Computed values

formula & space group & system & theory & remark & result \\
\hline
lead titanium tin oxide (Pb$_2$TiSnO$_6$) & Fm-3m & - & PBEsol & - & C44 28.89 GPa; Poisson's ratio from the Hill-averaged bulk and shear moduli 0.379; longitudinal sound velocity v$_l$ (polycrystalline) 5.204 km/s; transverse sound velocity v$_t$ of the polycrystalline aggregate 2.299 km/s; Debye temperature from elastic constants 330.6 K \\
Sr-Sc-In compound SrScIn & P4/nmm & - & r²SCAN & - & imaginary part of the interband dielectric function at 3 eV 8.5; imaginary part of the interband dielectric function at 5 eV 5.7 \\
LaIn2 & Fd-3m & - & r²SCAN & - & ħω_p 3.01 eV; Fermi velocity v$_F$ (rms) 3.56 ×10⁵ m/s; λ × ρ$_0$ 24.4 ×10⁻¹⁶ Ω m² \\
Au12In3Ga & P4/mmm & - & r²SCAN & - & cell volume per atom 18 Å³ per atom \\
rubidium mercury ruthenium bromide (RbHg$_2$RuBr$_8$) & P-1 & - & r2SCAN+rVV10 & - & average volume of rubidium atoms by Bader partitioning 30.2 Å^3; average volume of mercury atoms by Bader partitioning 23.3 Å^3; average volume of ruthenium atoms by Bader partitioning 14.4 Å^3; average volume of bromine atoms by Bader partitioning 34.0 Å^3 \\
ScAlCO & P6$_3$mc & C vacancy & DD-RSH-CAM & - & (2+/1+) charge transition level above the VBM 1.97 eV; (2+/1+) charge transition level below the CBM 0.52 eV \\
La$_3$Ni/HfO$_2$ & - & - & r²SCAN & a learned potential made the glass; this method failed a lab check: effective work function on HfO₂ & effective work function 3.35 eV \\
Au-In-Bi compound Au$_4$In$_2$Bi$_3$ & C2/m & - & r2SCAN+rVV10 & - & volume-normalized absorption cross section of a small nanosphere in water (400–700 nm) 12 μm²/μm³; volume-normalized absorption cross section of a small nanosphere in water (700–1350 nm) 2.8 μm²/μm³ \\
Sc-Au-In compound Sc$_5$Au$_4$In & P4/mmm & - & r²SCAN & - & elastic modulus c$_{11}$ 140 GPa; elastic modulus c$_{12}$ 83.2 GPa; elastic modulus c$_{13}$ 89.1 GPa; elastic modulus c$_{33}$ 126 GPa; elastic modulus c$_{44}$ 56.0 GPa; elastic modulus c$_{66}$ 54.2 GPa \\
NaCl-type holmium polonide & - & (1 0 0) surface, outermost layer HoPo, subsurface HoPo & r2SCAN+rVV10 & - & workfunction 3.3 eV \\
Nb3Ru5Ir4 & Pmmm & on the lattice of Nb3Ru5Co4 & r²SCAN & - & average DOS within approximately ±0.4 eV of the Fermi level 0.696 states/eV per atom; arithmetic mean of the Voigt and Reuss shear moduli 221.0 GPa; VRH Young's modulus 573.1 GPa; Poisson's ratio from the Hill-averaged bulk and shear moduli 0.296; longitudinal sound velocity v$_l$ (polycrystalline) 6.879 km/s; transverse sound velocity v$_t$ of the polycrystalline aggregate 3.700 km/s \\
vanadium oxide (V$_4$O$_9$) & Pnma & - & r2SCAN+U & - & DOS(E$_F$) 0.099 per eV per atom \\
Cs3TaSe2Po2 & Fmm2 & - & PET-MAD-S 1.6 (machine-learned potential) & - & bulk modulus K 13 GPa \\
mercury zinc telluride (HgZn$_2$Te$_3$) & Cc & F dopant on a Te site, site 4a at 0.14 0.09 0.39, in the growth that favours it most & r2SCAN+rVV10 with HSE06 band edges & - & formation energy at the VBM for charge state +1 0.82 eV; formation energy at the VBM for charge state 0 1.96 eV; formation energy at the VBM for charge state -1 2.16 eV; formation energy at the VBM for charge state -2 3.89 eV; formation energy at the VBM for charge state -3 5.12 eV \\
Ba-Mg-Ga compound Ba$_4$Mg$_3$Ga & P4/mmm & - & r²SCAN & - & L* value 79; redness (a*) -1; color parameter b* 2; chroma (C*$_{ab}$) 2 \\
ScPtCuIn & F-43m & on the lattice of ScPtPdIn & HSE06 & - & lowest q = 0 optical phonon frequency ν$_{opt}$ (minus sign if imaginary) 68.94 cm-1 \\
Mg6GeO8 & Fm-3m & at 300 K & r²SCAN & - & cubic-to-harmonic force ratio in percent at classical thermal displacements 13; percent of heat-carrying phonon scattering due to four-phonon processes 3; wave-like tunneling share of κ$_L$ in percent 4 \\
cesium scandium chloride (Cs$_3$ScCl$_6$) & C2/c & - & r2SCAN+SOC & - & spin splitting of the valence band 0.00 meV; valence-band spin-splitting coefficient α 0.00 eV Å; spin splitting of the conduction band 0.00 meV; spin-splitting coefficient α for conduction electrons 0.00 eV Å \\
Ruddlesden-Popper BaLa$_2$Fe$_2$O$_7$ & - & - & r²SCAN & - & computed minimum direct band gap 1.86 eV; computed SOC-corrected band gap 1.78 eV \\
Sc4Pd3Sn & Im-3m & - & r²SCAN & - & crystallographic density D$_x$ 6.72 g/cm³; energy relative to the most stable decomposition products 70 meV/atom; cohesion energy 4.76 eV per atom; density of states at the Fermi level 0.57 per eV per atom \\
AgH3F4 & R-3c & - & r²SCAN & - & cell volume per atom 10 Å³ per atom \\
Pd-Zn-Al compound Pd$_5$ZnAl$_2$ & I4/mmm & - & r²SCAN & - & imaginary part of the interband dielectric function at 3 eV 8.1; imaginary part of the interband dielectric function at 5 eV 5.9 \\
V-W-Pd compound V$_5$W$_4$Pd & P4/mmm & - & r²SCAN & - & net spin moment 0.2 Bohr magnetons per atom \\
LaMgFeSnO$_6$ & Pc & - & r2SCAN+U & - & electron band mass 46.00 m_e \\